| Formula | Symmetry | Theory | Result |
|---|---|---|---|
| B5Al2P4As3 | R3m | GFN1-xTB (tight binding) | unit cell volume (hexagonal axes) 624.8 Å³; number of formula units Z 3 |
| Li3PSe4 | P-43m | HSE06 hybrid DFT | unit cell volume (Z = 1) 248.9 Å³ |
| MoBi7Sb24S48 | Cm | r2SCAN+rVV10 | unit cell volume (Z = 2) 3971 Å³ |
| SnGe3O8 | C2/m | DFT (PBEsol) | unit cell volume (24 atoms) 242.1 Å³ |
| Sc2SCl2 | C2/m | r2SCAN meta-GGA | unit cell volume 214.8 Å³; number of formula units Z 2 |
| GeTc2O6 | Pbcn | HSE06 hybrid DFT | unit cell volume 368.6 Å³; number of atoms in the cell 36; volume per atom 10.24 Å³ |
| Ga6Pd4Ca | P-6m2 | r2SCAN meta-GGA | unit cell volume 186.9 Å³; number of formula units Z 1 |
| ScAgSe2 | R-3m | r2SCAN+D3(BJ) | unit cell volume (hexagonal axes) 258.6 Å³; number of formula units Z 3; volume per atom 21.55 Å³ |
| PtNiS2 | R3m | DFT-LDA | unit cell volume (hexagonal axes, Z = 3) 184.7 Å³; volume per atom 15.40 Å³ |
| Al2La2Si3 | R-3m | r2SCAN meta-GGA | unit cell volume (hexagonal axes, 21 atoms) 507.8 Å³ |
| KO | P42/mnm | BLYP | unit cell volume 186.8 Å³; number of atoms in the cell 8; volume per atom 23.35 Å³ |
| Ru4Ge3Si | R3 | r2SCAN meta-GGA | unit cell volume (hexagonal axes) 336.2 Å³; number of atoms in the cell 24; volume per atom 14.01 Å³ |
| cubic perovskite NbBaO3 | - | r2SCAN meta-GGA | unit cell volume (Z = 1) 68.92 Å³ |
| ScBa2O3 | Immm | MACE-MPA-0 (machine-learned potential) | unit cell volume 234.1 Å³; number of atoms in the cell 12 |
| NiCoTiSi6 | I4mm | CHGNet 0.3.0 (machine-learned potential) | unit cell volume 254.1 Å³; number of formula units Z 2; volume per atom 14.12 Å³ |
| Be4SeS3 | P63mc | HSE06 hybrid DFT | unit cell volume (16 atoms) 239.5 Å³ |
| Ge3Si2C3 | Fmm2 | MS2 | unit cell volume (32 atoms) 429.6 Å³ |
| As4Se3 | R-3m | r2SCAN+D3(BJ) | unit cell volume (hexagonal axes) 953.0 Å³; number of atoms in the cell 42 |
| NpNiIr | Imma | r2SCAN meta-GGA | unit cell volume 199.0 Å³; number of formula units Z 4 |
| CdSiPBi | I212121 | r2SCAN meta-GGA | unit cell volume (16 atoms) 427.0 Å³ |
| InKSe2 | R-3m | r2SCAN meta-GGA | unit cell volume (hexagonal axes) 328.4 Å³; number of formula units Z 3 |
| Cr3Si-type Mo3Si | - | AM05 | unit cell volume (Z = 2) 114.3 Å³; volume per atom 14.29 Å³ |
| In4CuSr | Cmcm | r2SCAN meta-GGA | unit cell volume 583.2 Å³; number of atoms in the cell 24 |
| Ag22Cd14Zn8S9 | Amm2 | r2SCAN+rVV10 | unit cell volume 1978 Å³; number of atoms in the cell 106 |